First-principles data

DFT-r2SCAN run on monoclinic Au5Sb (C2/m) finished: ε1 at 633 nm = -14, optical dielectric constant (imaginary part, 633 nm) = 21
r2SCAN with HSE06 band edges run on beta-PtO2 (Pnnm), interstitial H, in equilibrium with the phases into which the crystal would decompose (remark: further charges may be stable) finished: formation energy at the VBM for charge state +1 = -0.50 eV
DFT-r2SCAN run on monoclinic PtSc2O5 (C2/c), no spin finished: density = 6.46 g/cc, E_coh = 6.11 eV per atom
DFT-r2SCAN run on rhombohedral CdAl3(BO3)4 (R32) finished: saturation magnetisation μ_0M_s = 0.065 T, spin polarisation P(EF) = -99 %
r2SCAN+U+SOC run on monoclinic Ca2Ni3O8 (C2/m) (remark: The undoped crystal's own electrons and holes change the coefficient by 10 μV/K or more up to 10¹⁹ per cm³ at 900 K, and the second set's often at heavier doping and lower temperature too. Those values hang on the gap, and on giving electrons and holes the same relaxation time. HSE06 gives these bands a gap of 2.47 eV) finished: intrinsic Seebeck coefficient at 600 K = -253 μV K⁻¹, intrinsic Seebeck coefficient at 900 K = -218 μV K⁻¹
DFT-r2SCAN run on tetragonal BaMg4Ge3 (100) (P4/mmm), terminated by Mg2Ge2 over BaMg2Ge finished: work function = 4.13 eV
r2SCAN+rVV10 run on amorphous GeAsTeS (atomic ratio Ge:As:Te:S = 18:5:40:37) (remark: a learned potential made the glass; the alloy has partly unmixed; this method failed its lab check; its conductivities tend to be low) finished: κAF at room temperature = 0.133 W/m·K, coefficient of thermal diffusivity at room temperature = 0.109 mm²/s
DFT-PBEsol run on FeCoB (Fmmm), (100) surface finished: surface energy per unit area = 3.29 J m-2
DFT-r2SCAN run on orthorhombic barium indium oxide (remark: without LO-TO splitting) finished: highest phonon wavenumber at q = 0 (without LO–TO splitting) = 643 cm⁻¹
DFT-r2SCAN run on gallium mononitride, Al(Ga)–Ga(i) (remark: Al_Ga–Ga_i(+3) has rearranged away from the named sites) finished: metastable (3+/2+) level relative to the valence band maximum = 1.74 eV
DFT-HSE06 run on double perovskite Sr2InReO6 (010), 8.6 Å film finished: calculated band-gap energy = 1.56 eV
optB88-vdW run on CdI2-type nickel(IV) oxide (remark: doubtful: it relaxed to a cell whose proportions differ from the given one's by over 8%) finished: mean atomic volume = 9.9 Å³ per atom